compound & symmetry & case & method & Néel temperature by the fit to orders [K] & lab value \\
\hline
beta-MnS & F$\bar{4}$3m & - & r2SCAN+rVV10 fit to orders, Monte Carlo & 197 & Néel temperature 110 K (β) \\
FeCrI$_2$F$_2$ & I4$_1$22 & transition: Néel & r2SCAN+U fit to orders, Monte Carlo & 50 & - \\
SrCrSb & P4/nmm & transition: Néel & r2SCAN fit to orders, Monte Carlo & 663 & - \\
MnOF & P41212 & transition: Néel & r2SCAN+rVV10 fit to orders, Monte Carlo & 42 & - \\
KMn$_3$O$_6$ & Cm & transition: Néel & r2SCAN+U fit to orders, Monte Carlo & 44 & - \\
He$_2$CoFeF$_6$ & P2/m & - & r2SCAN+U fit to orders, Monte Carlo & 549 & - \\
cubic perovskite AgNiF$_3$ & - & - & r2SCAN+U fit to orders, Monte Carlo & 216 & - \\
Mn2TlSbTe & I4mm & transition: Néel & r2SCAN fit to orders, Monte Carlo & 371 & - \\
Na2RuTaO6 & P21/c & transition: Néel & r2SCAN fit to orders, Monte Carlo & 135 & - \\
Mn$_3$Ti$_3$O$_8$ & P2$_1$/c & transition: Néel & r2SCAN+U fit to orders, Monte Carlo & 71 & - \\
cubic perovskite TlMnF$_3$ & - & - & r2SCAN+U fit to orders, Monte Carlo & 67 & Néel temperature 76.5 K \\
Sr2Fe2O5 & Ima2 & - & r2SCAN+U fit to orders, Monte Carlo & 596 & Néel temperature 700 K \\